Simulation summary

Within DFT-r2SCAN, orthorhombic Ga3InBa4 in Pmm2 is found to have a nearest neighbours (Ga–Ga) of 2.66 Å, a nearest neighbours (In–Ga) of 2.77 Å, a nearest neighbours (Ba–Ga) of 3.48 Å and a nearest neighbours (Ba–In) of 3.62 Å.